Simulation summary

r2SCAN run on Ba4Ca4F19H5Sr4(10-2) slab in C2, No. 5 finished: surface energy = 0.58 J/m2
r2SCAN run on Cu3O4(100) slab in C2/m, No. 12 finished: surface energy = 0.25 J/m2
r2SCAN+rVV10 run on Ge3SeTe2(10-10) slab in P-3m1, No. 164 finished: surface energy = 0.40 J/m2
r2SCAN run on GaTiTaO6 in Pna21, (010) surface finished: surface energy = 1.22 J/m2
r2SCAN+rVV10 run on Re2B3 in R-3m, (10-11) surface finished: surface energy = 3.12 J/m2
r2SCAN+rVV10 run on As2Be2Sr(103) slab in I4/mmm, No. 139 finished: surface energy = 0.63 J/m2
r2SCAN run on Cr3Sc2Si4(001) slab in P4_12_12, No. 92, half a layer of Cr termination above Sc finished: surface energy = 2.01 J/m2
r2SCAN run on Li4Cu3Ni3Te2O16 in R32, (01-12) surface finished: surface energy = 1.20 J/m2